{"formula": "Nb₂CSb MAX phase", "xc": "OFR2", "unit cell volume [Å³]": 125.9, "number of atoms in the cell": 8}
{"formula": "monoclinic LiTl₂SnBr₆", "sg": "P2₁/c", "xc": "r2SCAN+rVV10", "cell volume V [Å³]": 601.2, "number of formula units Z": 2}
{"formula": "orthorhombic Sn₄Ge₃Si₃", "sg": "Imm2", "xc": "r²SCAN", "volume of the conventional unit cell [Å³]": 530.1, "number of formula units Z": 2}
{"formula": "orthorhombic HgMg₂Te₃", "sg": "Imm2", "xc": "SG4", "unit cell volume (Z = 2) [Å³]": 403.9}
{"formula": "GaAl4N5", "sg": "P21", "xc": "r2SCAN+rVV10", "volume of the unit cell [Å³]": 211.2, "number of atoms in the cell": 20}
{"formula": "CsRb3Pt2Sb4", "sg": "Amm2", "xc": "PBEsol", "unit cell volume [Å³]": 708.5, "number of formula units Z": 2, "volume per atom [Å³]": 35.43}
{"formula": "orthorhombic LiNiFeCl₆", "sg": "Pnn2", "xc": "r2SCAN+U", "volume of the conventional unit cell [Å³]": 360.7, "number of atoms in the cell": 18}
{"formula": "Zr3GeO8", "sg": "I-42m", "xc": "r²SCAN", "volume of the conventional unit cell [Å³]": 264.0, "number of atoms in the cell": 24, "volume per atom [Å³]": 11.00}
{"formula": "MgPdCuGa", "sg": "F-43m", "xc": "revTPSS", "cell volume [Å³]": 228.2, "number of formula units Z": 4, "volume per atom [Å³]": 14.26}
{"formula": "hexagonal WTa₃Se₈", "sg": "P6̄m2", "xc": "r2SCAN+rVV10", "unit cell volume (12 atoms) [Å³]": 264.3, "volume per atom [Å³]": 22.03}
{"formula": "Ba3Mg2HgB3O9F3", "sg": "R3", "xc": "PBE+D3", "remark": "doubtful: the cell isn't fully relaxed", "cell volume (hexagonal axes) [Å³]": 926.2, "number of atoms in the cell": 63, "volume per atom [Å³]": 14.70}
{"formula": "PbSi4C3Ge2", "sg": "P3m1", "xc": "MACE-MPA-0 (machine-learned potential)", "unit cell volume (10 atoms) [Å³]": 155.9, "volume per atom [Å³]": 15.59}
{"formula": "orthorhombic tin dioxide", "sg": "Fddd", "xc": "PET-OMat-S+D3(BJ) (machine-learned potential)", "volume of the conventional unit cell [Å³]": 335.2, "number of formula units Z": 8}
{"formula": "rhombohedral La₂FeAlO₆", "sg": "R3̄", "xc": "PBEsol", "remark": "doubtful: the run may have ended in a false, metastable or unconverged electronic or spin state", "unit cell volume (hexagonal axes) [Å³]": 323.9, "number of formula units Z": 3}
{"formula": "monoclinic CaSi₂Sb", "sg": "P2₁", "xc": "r²SCAN", "cell volume V (80 atoms) [Å³]": 2090}
{"formula": "cubic europium hexaboride", "sg": "Pm3̄m", "xc": "r²SCAN", "volume of the unit cell [Å³]": 71.61, "number of formula units Z": 1, "volume per atom [Å³]": 10.23}
{"formula": "LiTl4Pa3Se8", "sg": "R-3m", "xc": "r2SCAN+rVV10", "unit-cell volume (hexagonal axes, Z = 3) [Å³]": 1378}
{"formula": "orthorhombic MgZn₂S₃", "sg": "Imm2", "xc": "r²SCAN", "unit cell volume (Z = 2) [Å³]": 247.0}
{"formula": "AgCo2InTe6", "sg": "P21", "xc": "r2SCAN+rVV10", "volume of the unit cell (Z = 2) [Å³]": 490.2, "volume per atom [Å³]": 24.51}
{"formula": "TaNb3W2Mo6", "sg": "Immm", "xc": "r²SCAN", "unit-cell volume (24 atoms) [Å³]": 392.6}
{"formula": "rhombohedral Li₂EuIn₂Ge₂", "sg": "R3̄m", "xc": "r2SCAN+rVV10", "unit cell volume (hexagonal axes) [Å³]": 439.9, "number of formula units Z": 3}
{"formula": "rhombohedral BSiSbN₄", "sg": "R3", "xc": "TM", "unit-cell volume (hexagonal axes, Z = 3) [Å³]": 308.2}
{"formula": "tetragonal Co₂Pd₂Pt₆Si", "sg": "P4/mmm", "xc": "r²SCAN", "unit cell volume [Å³]": 162.5, "number of atoms in the cell": 11}
{"formula": "rhombohedral Ta₆Nb₆PdPt₃", "sg": "R3", "xc": "MACE-MPA-0 (machine-learned potential)", "volume of the unit cell (hexagonal axes, Z = 3) [Å³]": 830.6, "volume per atom [Å³]": 17.30}
{"formula": "monoclinic CoAsP₃", "sg": "C2/c", "xc": "PBE", "volume of the conventional unit cell [Å³]": 640.4, "number of atoms in the cell": 40}
{"formula": "monoclinic BaLaCl₅", "sg": "C2/c", "xc": "PBEsol", "unit cell volume (Z = 4) [Å³]": 742.0}
{"formula": "HfPdFeGa", "sg": "F-43m", "xc": "MACE-MPA-0 (machine-learned potential)", "remark": "not the ground state", "cell volume [Å³]": 240.9, "number of formula units Z": 4, "volume per atom [Å³]": 15.06}
{"formula": "HfCo4Zn", "sg": "F-43m", "xc": "r²SCAN", "remark": "doubtful", "conventional cell volume (Z = 4) [Å³]": 307.4, "volume per atom [Å³]": 12.81}
{"formula": "NbMoRuCo", "sg": "F-43m", "xc": "PBEsol", "unit cell volume [Å³]": 224.8, "number of formula units Z": 4}
{"formula": "triclinic Cu₂GaBTe₃Se", "sg": "P1", "xc": "PET-MAD-S 1.6 (machine-learned potential)", "cell volume V [Å³]": 185.1, "number of formula units Z": 1}
{"formula": "orthorhombic La₂Ni₅Cu₅", "sg": "Pmmm", "xc": "r²SCAN", "volume of the unit cell [Å³]": 174.5, "number of atoms in the cell": 12}
{"formula": "trigonal Fe₂Co₃Ga", "sg": "P3̄m1", "xc": "MACE-MPA-0 (machine-learned potential)", "conventional cell volume (12 atoms) [Å³]": 141.3, "volume per atom [Å³]": 11.77}